Cs2Hf2O5 (C2/m) was studied in r2SCAN0, where its unit-cell volume (Z = 2) equals 362.5 Å³.

Within PET-OMAD-S (machine-learned potential), GeSc4Se3 (P2/c) is found to have a cell volume of 317.8 Å³ and a number of formula units Z of 2.

CsGe2Ni2 (I4/mmm) was studied in DFT-r2SCAN, where its conventional cell volume equals 230.9 Å³, its number of atoms in the cell equals 10 and its volume per atom equals 23.09 Å³.

Al5Ca2Zn3 (P-4m2) was studied in DFT-r2SCAN, where its unit-cell volume (Z = 1) equals 196.4 Å³.

Within r2SCAN+rVV10, Cs2PbSnI6 (Fm-3m) is found to have a unit cell volume (Z = 4) of 1919 Å³.

AlAs2Ga (Pm) was studied in GFN1-xTB (tight binding), where its unit-cell volume (16 atoms) equals 364.8 Å³.

CaCdSeTe2Zn (C2) was studied in DFT-PBEsol, where its volume of the conventional unit cell (24 atoms) equals 772.4 Å³.

Within DFT-PBEsol, AuPd2Tl (P4_2/mmc) is found to have a conventional cell volume of 270.2 Å³ and a number of atoms in the cell of 16.

GeTa (P2_13) was studied in DFT-PBEsol, where its unit cell volume equals 131.7 Å³ and its number of formula units Z equals 4.

Within DFT-HSE06, scheelite-type sodium lanthanum double tungstate (I-4) is found to have a cell volume V (24 atoms) of 335.8 Å³ and a volume per atom of 13.99 Å³.

Al5CoNb (P4/mmm) was studied in PET-OMat-S (machine-learned potential), where its volume of the conventional unit cell equals 108.6 Å³ and its number of atoms in the cell equals 7.

Within MACE-MPA-0+D3(BJ) (machine-learned potential), YNbSe4 (I41/a) is found to have a cell volume V (24 atoms) of 595.9 Å³.

Within r2SCAN+U, Cu2NiO3 (C2/c) is found to have a unit cell volume (Z = 4) of 232.1 Å³.

alpha-plumbic oxide was studied in PET-OMAD-S+D3(BJ) (machine-learned potential), where its cell volume (Z = 4) equals 161.5 Å³.

Within DFT-PBEsol, Al4As3InP2 (Cm) is found to have a unit cell volume of 455.3 Å³ and a number of atoms in the cell of 20.

CuLiRuSi (F-43m) was studied in DFT-PBEsol, where its conventional cell volume (Z = 4) equals 183.5 Å³.